Simulation summary

DFT (r2SCAN) predicts that Ru5 Ta3 (Pbam) has a cell volume V of 243.5 Å³ and a number of formula units Z of 2. DFT (PBEsol) gives Pt3Au (Pm-3m) a cell volume V (Z = 1) of 61.88 Å³ and a volume per atom of 15.47 Å³. DFT (PBEsol) predicts that Mg1 O4 Zn3 (Cm) has a cell volume V of 189.7 Å³ and a number of formula units Z of 2. DFT (r2SCAN) predicts that CdZnSeTe (P4/nmm) has a cell volume V of 186.8 Å³ and a number of atoms in the cell of 8. PET-MAD-S 1.6 (machine-learned potential) predicts that Ba1 I1 Se1 (Immm) has a cell volume V (12 atoms) of 498.9 Å³ and a volume per atom of 41.58 Å³. DFT (PBEsol) gives Hf1 Mo1 (Pm-3m) a cell volume V (Z = 1) of 35.32 Å³. DFT (r2SCAN) predicts that Fe1 H4 Ni1 (Cmmm) has a cell volume V (12 atoms) of 80.55 Å³. PET-MAD-S 1.6 (machine-learned potential) predicts that In3AlN3As (Pm) has a cell volume V of 140.4 Å³ and a number of atoms in the cell of 8. WC predicts that beta-beryllium oxide has a cell volume V of 58.16 Å³ and a number of atoms in the cell of 8. DFT (r2SCAN) gives Ga2 Lu1 Ni1 (Cmcm) a cell volume V of 259.7 Å³ and a number of atoms in the cell of 16. DFT (r2SCAN) gives In1 Th1 (I41/amd) a cell volume V (16 atoms) of 485.0 Å³. DFT (r2SCAN) predicts that Cl2 F2 K2 Pb1 (I4/mmm) has a cell volume V (14 atoms) of 371.5 Å³. DFT (PBE) predicts that Mg6S3Se2Te (P4/mmm) has a cell volume V of 245.3 Å³ and a number of atoms in the cell of 12. hybrid DFT (HSE06) predicts that Au1 Li1 O2 Te2 Y2 (P-4m2) has a cell volume V (Z = 1) of 157.6 Å³ and a volume per atom of 19.69 Å³. DFT (PBE) predicts that Cu1 Sc2 Sn3 Ti3 (P63/mcm) has a cell volume V of 351.5 Å³ and a number of formula units Z of 2. DFT (PBEsol) gives AlB2-type lutetium diboride a cell volume V (Z = 1) of 32.74 Å³. HSE06+D3 gives Mo2 S2 Se1 Te1 (C2/m) a cell volume V of 485.9 Å³, a number of formula units Z of 4 and a volume per atom of 20.25 Å³. DFT-LDA predicts that SnGe3 (R3m) has a cell volume V (hexagonal axes) of 589.6 Å³ and a number of formula units Z of 6. DFT (PBEsol) gives Sr6Cu5AgZn6 (P-6) a cell volume V (Z = 1) of 391.9 Å³ and a volume per atom of 21.77 Å³. rev-vdW-DF2 gives Nd1 O6 Pa2 (P-3m1) a cell volume V of 123.0 Å³ and a number of atoms in the cell of 9. HSE06+D3 predicts that Al1 Ga1 Sb2 (R3m) has a cell volume V (hexagonal axes) of 334.6 Å³ and a number of formula units Z of 3. vdW-DF-cx predicts that I1 Rh1 Te1 (P63mc) has a cell volume V of 160.7 Å³ and a number of atoms in the cell of 6. DFT (r2SCAN) predicts that Al1 Ba1 F1 O4 Sr2 (I4/mcm) has a cell volume V of 533.9 Å³ and a number of formula units Z of 4. DFT (r2SCAN) predicts that H3 Rh2 Sc1 (Imm2) has a cell volume V of 115.8 Å³ and a number of formula units Z of 2.